[r²SCAN] NbV₄Mo₃ (#47): elastic constant C11 = 339 GPa, elastic constant C12 = 164 GPa, elastic constant C13 = 154 GPa, elastic constant C22 = 263 GPa, elastic constant C23 = 229 GPa, elastic constant C33 = 271 GPa
[r²SCAN] Pd3PtAu2 (Cmmm): elastic constant C11 = 225 GPa, elastic constant C12 = 149 GPa, elastic constant C13 = 180 GPa, elastic constant C22 = 227 GPa, elastic constant C23 = 177 GPa, elastic constant C33 = 214 GPa
[r²SCAN] Ti₆Pd₇Al₁₆ (#225): elastic constant C11 = 213 GPa, elastic constant C12 = 98.0 GPa, elastic constant C44 = 91.2 GPa
[r2SCAN+rVV10] C2H6CdCl2N10 (P21/c): elastic constant C46 = 9.5 GPa
[r2SCAN+rVV10] BaSe₂F₁₀ (#15): elastic constant C44 = 22.6 GPa, elastic constant C55 = 13.8 GPa, elastic constant C66 = 10.4 GPa, elastic constant C15 = -1.3 GPa, elastic constant C25 = -0.7 GPa, elastic constant C35 = 1.0 GPa
[r2SCAN+U] CrWO3 (P21/c): elastic constant C46 = -6.2 GPa
[r²SCAN] Ba₆Sc₂Al₄O₁₅ (#13): elastic constant C11 = 142 GPa, elastic constant C12 = 59.9 GPa, elastic constant C13 = 82.3 GPa, elastic constant C22 = 230 GPa, elastic constant C23 = 66.1 GPa, elastic constant C33 = 185 GPa
[r2SCAN+U] LiV(PO₄)F (lithium vanadium fluorophosphate) (#2): elastic constant C44 = 65.0 GPa, elastic constant C55 = 57.0 GPa, elastic constant C66 = 47.0 GPa, elastic constant C14 = 2.0 GPa, elastic constant C15 = 3.9 GPa, elastic constant C16 = -13.0 GPa
[r²SCAN] Zr2Pd4Pt3 (C2/m): elastic constant C44 = 103 GPa, elastic constant C55 = 70.8 GPa, elastic constant C66 = 90.6 GPa, elastic constant C15 = 22.4 GPa, elastic constant C25 = 9.4 GPa, elastic constant C35 = -26.6 GPa
[r2SCAN+rVV10] ordered KBr₀.₂Cl₀.₈ (#12): elastic constant C46 = -6.4 GPa
[r²SCAN] Sr₃Ca₂(PO₄)₃F (#1): elastic constant C45 = -0.7 GPa, elastic constant C46 = 0.0 GPa, elastic constant C56 = 1.2 GPa
[r²SCAN] AlVO4 (C2/m): elastic constant C46 = -7.2 GPa